Calculated properties

[r2SCAN meta-GGA] ZnPt2Ru3O12 (Cmmm, orthorhombic): unit cell volume (36 atoms) = 383.8 Å³
[DFT-LDA] InAlSeTe2 (R3m, rhombohedral): unit cell volume (hexagonal axes, Z = 3) = 393.1 Å³, volume per atom = 26.21 Å³
[HSE06 hybrid DFT] ZnAlAsSe (R3m, rhombohedral): unit cell volume (hexagonal axes) = 276.1 Å³, number of atoms in the cell = 12
[r2SCAN meta-GGA] Ta5VCrGa (Pmm2, orthorhombic) (remark: doubtful): unit cell volume = 132.5 Å³, number of formula units Z = 1
[r2SCAN meta-GGA] Cd2P2O7 (P-1, triclinic): unit cell volume = 268.4 Å³, number of formula units Z = 2
[TM] SrPtCu4 (P-6m2, hexagonal): unit cell volume (Z = 1) = 95.67 Å³
[DFT-LDA] InGa3PSb3 (R3m, rhombohedral): unit cell volume (hexagonal axes) = 644.9 Å³, number of formula units Z = 3, volume per atom = 26.87 Å³
[GAM] La2Au3AgAl4 (P-4m2, tetragonal): unit cell volume (Z = 1) = 212.5 Å³, volume per atom = 21.25 Å³
[DFT (PBEsol)] Y2InGaSe6 (P-6m2, hexagonal): unit cell volume = 269.4 Å³, number of formula units Z = 1
[r2SCAN+rVV10] MgAlTe2Br (P3m1, trigonal): unit cell volume (5 atoms) = 148.9 Å³
[r2SCAN+D3(BJ)] GaAlTe3 (Cmc21, orthorhombic): unit cell volume (Z = 4) = 585.2 Å³
[r2SCAN meta-GGA] LaLuO3 (Pnma, orthorhombic): unit cell volume (Z = 4) = 292.6 Å³